* face-centered cubic Au: PW91 unit-cell volume 73.27 Å³, number of atoms in the cell 4
* orthorhombic Er3Ru2Ge3 (Cmcm): r²SCAN cell volume V 622.7 Å³, number of atoms in the cell 32
* HfSnSi2O8 (I-4m2): GGA-PBEsol unit-cell volume (24 atoms) 257.3 Å³
* InAl3Sb4 (Cm): HISS volume of the conventional unit cell 484.1 Å³, number of formula units Z 2, volume per atom 30.25 Å³